With RPBE, we obtain for alpha-GeTe a volume of the conventional unit cell (hexagonal axes, Z = 3) of 176.4 Å³.

With r2SCAN, we obtain for MgBe(SO₄)₂ (#81) a volume of the conventional unit cell (12 atoms) of 165.2 Å³.

With r2SCAN, we obtain for Ti₂Cu₆B (#225) a volume of the conventional unit cell (36 atoms) of 442.1 Å³ and a volume per atom of 12.28 Å³.

With r2SCAN+rVV10, we obtain for Sr₂LaInN (#123) a volume of the conventional unit cell of 141.4 Å³ and a number of atoms in the cell of 5.

Calculations on In3SnGe2Sb3 (R3) with r2SCAN yield a volume of the conventional unit cell (hexagonal axes, Z = 3) of 732.8 Å³.

With MEAM (force field), we obtain for 4H-Cu (P63/mmc) a volume of the conventional unit cell (4 atoms) of 47.20 Å³ and a volume per atom of 11.80 Å³.

Calculations on Li₆Ag₅Zn (#12) with r2SCAN yield a volume of the conventional unit cell of 369.6 Å³ and a number of formula units Z of 2.

Calculations on TiSn₄O₁₀ (#2) with r2SCAN yield a volume of the conventional unit cell (30 atoms) of 352.5 Å³.

With r2SCAN+rVV10, we obtain for BaSrCuAl (#160) a volume of the conventional unit cell (hexagonal axes) of 427.1 Å³ and a number of formula units Z of 3.

Calculations on MnCo₄Al₂Cd (#47) with r2SCAN yield a volume of the conventional unit cell of 99.01 Å³ and a number of formula units Z of 1.

With LDA, we obtain for Sn₂GeTe₃Se (#8) a volume of the conventional unit cell of 403.7 Å³ and a number of formula units Z of 2.

Calculations on Cu₂AsF (#194) with r2SCAN+rVV10 yield a volume of the conventional unit cell of 106.8 Å³, a number of formula units Z of 2 and a volume per atom of 13.35 Å³.

Calculations on Tm₂Fe₃Si₅ (#128) with r2SCAN yield a volume of the conventional unit cell of 567.6 Å³, a number of atoms in the cell of 40 and a volume per atom of 14.19 Å³.

With r2SCAN, we obtain for Zr₄Au₄Al₃Ga (#215) a volume of the conventional unit cell of 248.3 Å³, a number of formula units Z of 1 and a volume per atom of 20.69 Å³.

With PET-MAD-S 1.6 (machine-learned potential), we obtain for Li2NaSi (I4/mmm) a volume of the conventional unit cell of 136.9 Å³, a number of formula units Z of 2 and a volume per atom of 17.11 Å³.

With WC, we obtain for Cd₄SeS₃ (#215) a volume of the conventional unit cell of 202.1 Å³ and a number of atoms in the cell of 8.

With MACE-MPA-0 (machine-learned potential), we obtain for HfMn₃CuZn (#160) a volume of the conventional unit cell (hexagonal axes, Z = 3) of 241.8 Å³.

With r2SCAN, we obtain for Cm₂Mo₃Si₄ (#14) a volume of the conventional unit cell (18 atoms) of 306.9 Å³.

With PBEsol, we obtain for MgAg₂SiS₄ (#82) a volume of the conventional unit cell of 336.9 Å³, a number of formula units Z of 2 and a volume per atom of 21.06 Å³.

With r2SCAN, we obtain for InTe (#225) a volume of the conventional unit cell of 241.7 Å³ and a number of formula units Z of 4.

With r2SCAN, we obtain for LaIn2 (Imma) a volume of the conventional unit cell of 341.4 Å³, a number of formula units Z of 4 and a volume per atom of 28.45 Å³.

With PBEsol, we obtain for CdZn₃Se₃Te (#44) a volume of the conventional unit cell of 805.0 Å³ and a number of formula units Z of 4.

With BLYP, we obtain for perite (PbBiO₂Cl) a volume of the conventional unit cell (20 atoms) of 438.6 Å³.

Calculations on LN-type ZnSnO₃ with r2SCAN+D3(BJ)-ATM yield a volume of the conventional unit cell (hexagonal axes, Z = 6) of 335.4 Å³.